First-principles data

Task: estimate the r2SCAN meta-GGA result for Ca2Ni3IrSi4 (space group P-4m2).
Answer: conventional cell volume 152.3 Å³ and number of formula units Z 1

Q: What does MACE-MPA-0 (machine-learned potential) give for orthorhombic CaAgGe2 (space group Pnma)?
A: The cell volume (16 atoms) is 349.8 Å³ and the volume per atom is 21.86 Å³.